We ran r2SCAN on LiAg3Ir2O6 (space group C2/m) and found that its bulk modulus divided by modulus of rigidity is 4.40, its longitudinal wave speed c_L is 4.00 km/s, its shear-wave speed c_s is 1.67 km/s, its average speed of sound is 1.89 km/s, its Debye temperature is 241 K and its theoretical minimum κ_L is 0.75 W m⁻¹ K⁻¹. We ran r2SCAN+rVV10 on barium thiosilicate (space group Pnma) and found that its bulk modulus divided by modulus of rigidity is 2.24, its longitudinal wave speed c_L is 4.12 km/s, its shear-wave speed c_s is 2.18 km/s, its average speed of sound is 2.44 km/s, its Debye temperature is 245 K and its theoretical minimum κ_L is 0.54 W m⁻¹ K⁻¹. When IrAu2Zn5 (space group I4/mmm) is calculated with r2SCAN (remark: metallic, and in good metals electrons carry most of the heat), the bulk modulus divided by modulus of rigidity is 3.31, the longitudinal wave speed c_L is 4.02 km/s, the shear-wave speed c_s is 1.86 km/s, the average speed of sound is 2.10 km/s, the Debye temperature is 255 K and the theoretical minimum κ_L is 0.72 W m⁻¹ K⁻¹. When Ru2Rh4Pd (space group R-3m) is calculated with r2SCAN (remark: metallic, and in good metals electrons carry most of the heat), the bulk modulus divided by modulus of rigidity is 1.83, the longitudinal wave speed c_L is 6.22 km/s, the shear-wave speed c_s is 3.50 km/s, the average speed of sound is 3.89 km/s, the Debye temperature is 483 K and the theoretical minimum κ_L is 1.3 W m⁻¹ K⁻¹.